Crystal & Symmetry & Functional & Result \\
\hline
CaSc5S6 & C2/m & r2SCAN meta-GGA & unit cell volume 440.6 Å³; number of atoms in the cell 24; volume per atom 18.36 Å³ \\
pyrite-type osmium(IV) sulfide & Pa$\bar{3}$ & vdW-DF2 & unit-cell volume (Z = 4) 200.6 Å³ \\
trigonal WMo$_{2}$Br$_{12}$ (tungsten molybdenum bromide) & P$\bar{3}$1m & r²SCAN+rVV10 & volume of the unit cell 426.8 Å³; number of atoms in the cell 15 \\
rhombohedral Hg$_{2}$Zn$_{3}$S$_{2}$Se$_{3}$ & R3m & HSE06 hybrid DFT & conventional cell volume (hexagonal axes) 727.3 Å³; number of formula units Z 3 \\
trigonal Y$_{2}$HfN$_{3}$ (yttrium hafnium nitride) & P$\bar{3}$m1 & r2SCAN meta-GGA & cell volume 483.8 Å³; number of formula units Z 6 \\
Cu2MgHfO4 & Pnnm & r2SCAN meta-GGA & cell volume 199.7 Å³; number of formula units Z 2 \\
NaInSnO4 & Pmc21 & r2SCAN meta-GGA & volume of the unit cell 175.0 Å³; number of atoms in the cell 14 \\
rock-salt scandium(III) nitride & Fm$\bar{3}$m & WC & unit-cell volume (Z = 4) 89.60 Å³; volume per atom 11.20 Å³ \\